{"compound": "SrMg₃(CO₃)₄", "space_group": "R32", "method": "r²SCAN", "mean Sr Bader volume [Å^3]": 16.0, "mean Mg Bader volume [Å^3]": 4.7, "mean C Bader volume [Å^3]": 2.9, "mean O Bader volume [Å^3]": 14.0}
{"compound": "Sc₄AgGa₂In intermetallic", "space_group": "R-3m", "method": "MACE-MPA-0 (machine-learned potential)", "atomic volume [A^3/atom]": 20.3}
{"compound": "magnesium gallium tin oxide (MgGa₂SnO₆)", "space_group": "R3", "system": "neutral Sn-on-Ga antisite (SnGa) (site 1 of 2), calculated in a cell of 40 atoms", "method": "r²SCAN", "average outward displacement of the defect's nearest neighbors [Å]": 0.054, "max. displacement of host atoms [Å]": 0.090}
{"compound": "Ba3Sc2HfO9", "space_group": "P-3m1", "system": "+1% biaxial strain in the (0001) plane", "method": "GGA-PBEsol", "density of states N(E) averaged over approximately EF ± 0.4 eV [states/eV per atom]": 0.801, "strain energy [meV/atom]": 1.868, "⟨σ∥⟩ (tension positive) [GPa]": 2.265}
{"compound": "NbSeBr3", "space_group": "P2/c", "method": "r²SCAN+rVV10 and r²SCAN", "Froehlich coupling parameter of the electron polaron": 1.56, "electron polaron stabilization energy [meV]": 32, "electron-polaron mass m_pol [m_e]": 1.9, "valence-band Fröhlich constant": 1.65, "hole polaron binding energy [meV]": 34, "hole polaron effective mass [m_e]": 2.5}
{"compound": "AgBiMo2O8", "space_group": "I-4", "method": "r²SCAN", "Ag-projected mean phonon frequency [cm^-1]": 86, "Bi-projected mean phonon frequency [cm^-1]": 77, "Mo-projected mean phonon frequency [cm^-1]": 277, "O-projected mean phonon frequency [cm^-1]": 412}
{"compound": "MgSiO₃", "space_group": "Pbcn", "method": "HSE06", "κ_lat (a axis, 300 K, HSE06 BTE) [W m-1 K-1]": 2.97, "κ_lat along the b axis at 300 K from the phonon Boltzmann equation in HSE06 [W m-1 K-1]": 3.13, "phonon thermal conductivity along c at 300 K from Boltzmann transport calculations with the HSE06 hybrid functional [W m-1 K-1]": 7.52, "phonon mean free path at 50% cumulative lattice thermal conductivity at 300 K (BTE, HSE06) [nm]": 8.1, "direction-averaged LTC in the isotopically pure limit at 300 K (phonon BTE at the HSE06 level) [W m-1 K-1]": 4.64, "relative contribution of four-phonon processes to the scattering of heat-carrying modes at 300 K, from the Boltzmann transport equation with HSE06 [%]": 10.3, "experiment": "MgSiO3 (enstatite, Pbca): thermal conductivity = 4.47 W/(m K) (293 K), thermal conductivity = 4.34 W/(m K) (293 K)"}
{"compound": "barium strontium gold arsenide (BaSrAuAs)", "space_group": "F-43m", "method": "r²SCAN+rVV10 and r²SCAN", "frequency of the strongest Raman-active phonon [cm^-1]": 115, "Raman peak area percent (strongest line)": 64, "Raman efficiency of the strongest peak [×10⁻⁹ per cm per sr]": 3800, "differential Raman cross section per unit volume summed over all lines [×10⁻⁹ per cm per sr]": 6000, "isotropic average of the electronic dielectric tensor": 16.52}
{"compound": "SrPd2Au4", "space_group": "I4/mmm", "method": "r²SCAN, from the optical spectrum", "Drude plasma energy ħω_p [eV]": 3.83}
{"compound": "RuNiGaAl intermetallic", "space_group": "Pmmm", "method": "SevenNet-l3i5 (machine-learned potential)", "Voigt–Reuss–Hill shear modulus [GPa]": 48.92, "Young's modulus E in the Hill approximation [GPa]": 134.4, "Poisson's ratio νH in the Hill approximation": 0.374}
{"compound": "Ge(SeO₃)₂", "space_group": "Pa-3", "system": "F on the O site (FO), under the most favorable growth conditions for the defect", "method": "r²SCAN with HSE06 band edges", "defect formation energy of the +1 charge state for EF at the valence band edge [eV]": -1.71, "defect formation energy of the 0 charge state for EF at the valence band edge [eV]": 1.00, "defect formation energy of the -1 charge state for EF at the valence band edge [eV]": 5.10}
{"compound": "MgSi2B2O8", "space_group": "P-1", "method": "r²SCAN+rVV10", "mass density [g/cm³]": 3.40, "decomposition energy (negative if stable) [meV/atom]": 193, "cohesion energy [eV atom⁻¹]": 6.30}
{"compound": "KNaPH", "space_group": "P3m1", "method": "BEEF-vdW", "ΔEf [eV atom⁻¹]": -0.33}
{"compound": "MnRh14Cu", "space_group": "P4/mmm", "method": "r²SCAN+SOC", "mL(Cu) with spins along the c direction [μ_B]": 0.005, "orbital moment μL of Cu for spins parallel to the a axis [μ_B]": 0.000}
{"compound": "Fr₂PS₅", "space_group": "P-1", "method": "r²SCAN+rVV10", "energy above the convex hull [meV/atom]": 0.0, "mass density [g/cm³]": 4.17, "spin-orbit-corrected formation energy per atom [eV atom⁻¹]": -0.880}
{"compound": "La₂ScPd₄Al₃ intermetallic", "space_group": "P-4m2", "method": "r²SCAN", "mean Bader charge on lanthanum atoms [e]": 1.51, "mean Bader charge on scandium atoms [e]": 1.45, "mean Bader charge on palladium atoms [e]": -2.04, "mean Bader charge on aluminum atoms [e]": 1.22}
{"compound": "AlBNP", "space_group": "P3m1", "system": "-1.5% biaxial strain in the (0001) plane", "method": "HSE12s", "calculated lowest direct band-gap energy E_dir [eV]": 2.273}
{"compound": "LaZn₄ intermetallic", "space_group": "I4/mmm", "method": "r²SCAN", "mass density [g/cm³]": 7.025, "average nearest-neighbor distance [Å]": 2.578, "lattice constant a [Å]": 6.251, "c-axis lattice parameter [Å]": 4.845, "mean distance d_avg of the 9 nearest atoms from the Zn site [Å]": 2.877}
{"compound": "GaSb–InSb₀.₃₁₂₅As₀.₆₈₇₅ heterointerface on InAs(001)", "method": "HSE06+SOC", "hole barrier from GaSb into InSb0.3125As0.6875 [eV]": 0.216, "calculated band gap of GaSb [eV]": 0.610}
{"compound": "niobium nitride (Nb₃N)", "space_group": "Pnma", "method": "r²SCAN", "Re εr at 633 nm wavelength": 2.7, "imaginary part of the dielectric function at 633 nm": 30}
{"compound": "CaMg₁₄Ga intermetallic", "space_group": "Amm2", "method": "r²SCAN", "magnitude of the Ga quadrupole coupling constant [MHz]": 24.0, "highest-frequency Ga NQR line [MHz]": 12.0}
{"compound": "sodium lithium magnesium selenide (NaLiMgSe₂)", "space_group": "I-4m2", "method": "r²SCAN", "mh* (harmonic average over directions) [m_e]": 0.793}
{"compound": "Rb₃SbTe₄", "space_group": "R3c", "method": "r²SCAN+rVV10", "bulk modulus K [GPa]": 12}
{"compound": "TlNiAsO₄", "space_group": "R-3", "method": "r²SCAN", "magnetization M [μB/atom]": 0.00}